Calculated properties

| Crystal | Space group | Functional | Remark | Magnetic moment per atom [μB/atom] | lab value |
|---|---|---|---|---|---|
| CsRb2MnO4 | I-42m, no. 121 | PBEsol+SOC | - | 0.25 | - |
| MgAuGa | P-62m, no. 189 | r2SCAN | - | 0.00 | - |
| rutile FeF2 | P42/mnm, no. 136 | optB88-vdW | in its own antiferromagnetic order | 0.00 | FeF2 (amorphous): saturation moment per atom = 1.3 μB (film, approximate; saturated at high field, below 21 K, magnetization) |
| NiPt3Zn4 | I4/mmm, no. 139 | r2SCAN | - | 0.00 | - |
| Fe6RhAl | P4/mmm, no. 123 | r2SCAN | - | 2.15 | - |
| Ca2FeO4 | Cmce, no. 64 | r2SCAN | the magnetic order is undecided | 0.53 | - |
| W6Ge | Pmmm, no. 47 | r2SCAN | - | 0.00 | - |
| Zr3MnIr2 | P4/mmm, no. 123 | r2SCAN | - | 0.00 | - |
| MnIrAs | F-43m, no. 216 | r2SCAN | - | 1.03 | - |
| MoFeCo3 | P1 | r2SCAN | - | 1.46 | - |
| CuTiF6 | P-1, no. 2 | r2SCAN+U | - | 0.00 | - |
| Zn2SnSb2Te | R3m, no. 160 | r2SCAN+rVV10 | - | 0.00 | - |
| Ca2MgRh2 | Immm, no. 71 | r2SCAN | - | 0.00 | - |
| HfAu2 | I4/mmm, no. 139 | HSEsol | - | 0.08 | - |
| Hf3Bi | Pm-3n, no. 223 | r2SCAN+rVV10 | - | 0.00 | - |
| AgScPuS4 | Imma, no. 74 | r2SCAN | - | 0.00 | - |